Simulation summary

## layered CoLiO₂ (R3̄m)
DFT (LDA) results
cell volume (hexagonal axes): 91.04 Å³
number of atoms in the cell: 12
volume per atom: 7.587 Å³